First-principles data

[r2SCAN meta-GGA] YCoZn (Amm2): energy above hull = 146 meV/atom, cohesive energy = 3.59 eV/atom, states at Fermi level = 0.65 per eV per atom, unenhanced Sommerfeld coefficient = 4.59 mJ/(mol K²), density = 6.53 g/cm³
[r2SCAN meta-GGA] BLaN2 (#2): isochoric heat capacity (50 K) = 11.6 J/(mol K), isochoric heat capacity (100 K) = 28.0 J/(mol K), isochoric heat capacity (200 K) = 49.2 J/(mol K), isochoric heat capacity (298 K) = 62.8 J/(mol K), isochoric heat capacity (600 K) = 84.8 J/(mol K), isochoric heat capacity (1000 K) = 93.6 J/(mol K)
[PBEsol+DMFT] IrRhZn4Si2 (iridium rhodium zinc silicide) (#187), (11-20) slab, 4.0 Å film: electronic heat capacity coefficient γ = 13.448 mJ/(mol K²)
[r²SCAN+rVV10] AsP2Te3Y6 (#12): energy above hull = 15 meV/atom, cohesive energy = 5.45 eV/atom, states at Fermi level = 0.38 per eV per atom, unenhanced Sommerfeld coefficient = 10.7 mJ/(mol K²), density = 5.60 g/cm³, formation energy with spin-orbit coupling = -1.801 eV/atom
[r2SCAN meta-GGA] Zr4Rh12P (zirconium rhodium phosphide) (#229): energy above hull = 0.0 meV/atom, cohesive energy = 6.20 eV/atom, states at Fermi level = 0.76 per eV per atom, unenhanced Sommerfeld coefficient = 30.3 mJ/(mol K²), density = 10.47 g/cm³
[r²SCAN+rVV10] amorphous Si60C40 at 2.644 g/cm³ (remark: a learned potential made the glass): vibrational entropy at 300 K = 1.53 k_B per atom, zero-point energy = 89.6 meV/atom
[PBEsol+DMFT] RuCoCu2Al5 (Imm2): electronic heat capacity coefficient γ = 20.664 mJ/(mol K²)
[r²SCAN+rVV10] Tl3InSe2 (thallium indium selenide) (#12): energy above hull = 54 meV/atom, cohesive energy = 2.91 eV/atom, states at Fermi level = 0.14 per eV per atom, unenhanced Sommerfeld coefficient = 1.98 mJ/(mol K²), density = 7.95 g/cm³, formation energy with spin-orbit coupling = -0.341 eV/atom
[r2SCAN meta-GGA] CGeSi4 (#44): lowest optical phonon at the zone centre (negative if imaginary) = 112.2 cm⁻¹, mean linear thermal expansion coefficient at 300 K = 3.138 10⁻⁶/K, mean Grüneisen parameter at 300 K = 0.553, heat capacity at constant pressure at 300 K = 116.22 J/(mol K), entropy at 298.15 K = 112.62 J/(mol K)
[PBEsol+DMFT] VGe2 (vanadium germanide) (#180), +3.6% biaxial strain in the (11-20) plane: electronic heat capacity coefficient γ = 9.357 mJ/(mol K²)
[PET-MAD, anharmonic (SCPH), on a structure that the potential relaxed and DFT didn't] KNbWO6 (potassium niobium tungsten oxide) (#216), temperature: 600: vibrational free energy at 600 K by SCPH in a learned potential = -57.5 meV per atom, vibrational entropy at 600 K by SCPH in a learned potential = 308.7 J/(mol K), anharmonicity σ, without zero-point motion, at 600 K by SCPH in a learned potential = 0.63
[r²SCAN, harmonic, at constant volume] B2Be2O5 (#33): harmonic heat capacity at 298 K by r2SCAN = 104.4 J/(mol K)